DFT results

HSE06 + SOC predicts that tetragonal Cd4 S2 Se1 Te1 (I-42m, tetragonal) has a undoped Seebeck coefficient with scattering by density of states (900 K) of -814 μV/K. HSE06 + SOC gives HgAl2Se4 (Fd-3m) a undoped Seebeck coefficient with scattering by density of states (900 K) of -642 μV/K. HSE06 + SOC predicts that orthorhombic Ba1 Cu1 La1 Se3 (Cmcm, orthorhombic) has a undoped Seebeck coefficient with scattering by density of states (900 K) of -900 μV/K. r²SCAN + SOC gives stannite Cu2HgGeS4 (I-42m) (remark: The undoped crystal's own electrons and holes change the coefficient by 10 μV/K or more up to 10¹⁹ per cm³ at 600 K and up to 10²⁰ at 900 K, and the second set's often at heavier doping and lower temperature too. Those values, of which some even have their sign reversed, hang on the gap, and on giving electrons and holes the same relaxation time. r2SCAN usually makes a gap too narrow. HSE06 gives these bands a gap of 1.09 eV) a undoped Seebeck coefficient with scattering by density of states (300 K) of -460 μV/K, a undoped Seebeck coefficient with scattering by density of states (600 K) of -211 μV/K and a undoped Seebeck coefficient with scattering by density of states (900 K) of -136 μV/K. HSE06 predicts that hexagonal Ga1 Mg1 Sm1 (P-62m, hexagonal) has a undoped Seebeck coefficient with scattering by density of states (300 K) of 3 μV/K, a undoped Seebeck coefficient with scattering by density of states (600 K) of 3 μV/K and a undoped Seebeck coefficient with scattering by density of states (900 K) of 2 μV/K. HSE06 + SOC gives triclinic Ge4 S1 Se3 (P-1, triclinic) a undoped Seebeck coefficient with scattering by density of states (900 K) of -400 μV/K. r²SCAN + SOC predicts that IrTaO4 (I41md) (remark: The undoped crystal's own electrons and holes change the coefficient by 10 μV/K or more up to 10¹⁸ per cm³ at 900 K, and the second set's often at heavier doping and lower temperature too. Those values hang on the gap, and on giving electrons and holes the same relaxation time. r2SCAN usually makes a gap too narrow. HSE06 gives these bands a gap of 2.34 eV) has a undoped Seebeck coefficient with scattering by density of states (900 K) of -56 μV/K. r²SCAN + SOC gives delafossite AgInO2 (R-3m) (remark: The undoped crystal's own electrons and holes change the coefficient by 10 μV/K or more up to 10¹⁸ per cm³ at 600 K and up to 10¹⁹ at 900 K, and the second set's often at heavier doping and lower temperature too. Those values, of which some even have their sign reversed, hang on the gap, and on giving electrons and holes the same relaxation time. r2SCAN usually makes a gap too narrow. HSE06 gives these bands a gap of 1.61 eV) a undoped Seebeck coefficient with scattering by density of states (600 K) of -557 μV/K and a undoped Seebeck coefficient with scattering by density of states (900 K) of -367 μV/K. r²SCAN + SOC gives AuGeP (C2) (remark: The undoped crystal's own electrons and holes change the coefficient by 10 μV/K or more up to 10¹⁸ per cm³ at 600 K and up to 10¹⁹ at 900 K, and the second set's often at heavier doping and lower temperature too. Those values hang on the gap, and on giving electrons and holes the same relaxation time. r2SCAN usually makes a gap too narrow. HSE06 gives these bands a gap of 0.57 eV) a undoped Seebeck coefficient with scattering by density of states (300 K) of -328 μV/K, a undoped Seebeck coefficient with scattering by density of states (600 K) of -164 μV/K and a undoped Seebeck coefficient with scattering by density of states (900 K) of -86 μV/K. r²SCAN + SOC gives orthorhombic Mo1 Te4 W1 (Cmm2, orthorhombic) (remark: The undoped crystal's own electrons and holes change the coefficient by 10 μV/K or more up to 10¹⁹ per cm³ at 900 K, and the second set's often at heavier doping and lower temperature too. Those values hang on the gap, and on giving electrons and holes the same relaxation time. r2SCAN usually makes a gap too narrow. HSE06 gives these bands a gap of 1.07 eV) a undoped Seebeck coefficient with scattering by density of states (600 K) of 190 μV/K and a undoped Seebeck coefficient with scattering by density of states (900 K) of 131 μV/K. HSE06 + SOC predicts that monoclinic Ag1 Ga1 Te3 Zn1 (Cm, monoclinic) has a undoped Seebeck coefficient with scattering by density of states (600 K) of -643 μV/K and a undoped Seebeck coefficient with scattering by density of states (900 K) of -416 μV/K. r²SCAN + SOC predicts that cubic potassium hexabromoplatinate(IV) (Fm-3m, cubic) (remark: The undoped crystal's own electrons and holes change the coefficient by 10 μV/K or more up to 10¹⁸ per cm³ at 900 K, and the second set's often at heavier doping and lower temperature too. Those values hang on the gap, and on giving electrons and holes the same relaxation time. r2SCAN usually makes a gap too narrow. HSE06 gives these bands a gap of 1.94 eV) has a undoped Seebeck coefficient with scattering by density of states (600 K) of -986 μV/K and a undoped Seebeck coefficient with scattering by density of states (900 K) of -678 μV/K.